First-principles data

Calculations on C13H15NO2 in P-1 with r²SCAN+rVV10 yield an energy separation ΔE to the next valence band of 0.05 eV. With DFT-HSE06, we obtain for a native O interstitial (O_i) in cubic Zn4P6ON12 in I-43m (remark: further charges may be stable) a (0/2-) level relative to the valence band maximum of 3.14 eV and a (0/2-) level's depth below the conduction band minimum of 1.49 eV. Calculations on tetragonal MgPt5P in P4/mmm with PBEsol+SOC yield an electrical resistivity at 300 K of 20.0 μΩ·cm. With DFT-r2SCAN, we obtain for trigonal Nb2Rh2B3 in P-3 a magnetic moment per atom of 0.00 μ_B/atom. Calculations on hexagonal Sc4Pt5 in P6_3/mcm with DFT-r2SCAN yield a reflectance (λ = 450 nm) of 52 %, a reflectance (λ = 550 nm) of 54 %, a reflectance (λ = 633 nm) of 58 % and a reflectance (λ = 650 nm) of 60 %. Calculations on the (1 0 0) surface plane of orthorhombic MgCd2S3 in Cmc2_1 (6.1 Å thick) with DFT-PBEsol yield a surface energy per unit area of 0.45 J/m². Calculations on an In substitutional on Cd (InCd) in monoclinic Na3Cd2AsO6 in C2/m (under the most favorable growth conditions for the defect) with r²SCAN with HSE06 band edges (remark: further charges may be stable) yield a defect formation energy E^f for a mid-gap Fermi level of -0.60 eV. With DFT-r2SCAN, we obtain for monoclinic SrO2 in C2/c a mass per unit volume of 4.52 g/cm3, a formation energy ΔE_cp relative to the most competing phases of -105 meV atom⁻¹ and an atomization energy per atom of 4.57 eV per atom. Experiment gives SrO2 (tetragonal, I4/mmm) a density of 4.7 g/cm³. With r²SCAN+rVV10, we obtain for the (11-20) surface plane of hexagonal Pd2BiSb in P-6m2 an electron work function of 4.60 eV. Calculations on tetragonal CoRh4Ga5 in P4/mmm with DFT-r2SCAN yield a mean Bader effective charge Q_B of Co of -0.25 e, a mean Bader effective charge Q_B of Rh of -0.68 e and a mean Bader effective charge Q_B of Ga of 0.59 e. With DFT-r2SCAN, we obtain for Mg4PdPt2 in R-3m a plasma frequency of 5.49 eV, a √⟨v_F²⟩ of 8.31 ×10⁵ m/s, a product of electrical resistivity ρ and carrier mean free path λ of 14.2 ×10⁻¹⁶ Ω m², a smallest intraband plasma frequency of 5.06 eV, a ħω_p (max) of 5.69 eV and a ρ_0λ along the best axis of 13.3 ×10⁻¹⁶ Ω m². With r²SCAN+rVV10 shifted to the HSE06 gap, we obtain for C15H13NO7S in P-1 an energy at which direct absorption first reaches 1 per micrometre of 3.15 eV, a calculated optical absorption onset relative to E_g of 0.05 eV, an energy at which direct absorption first reaches 10 per micrometre of 3.17 eV, a direct optical absorption coefficient α at λ = 589 nm of 0.00 per μm and an ideal solar cell efficiency for a 0.5 μm thick absorber with direct absorption only of 3.0 %.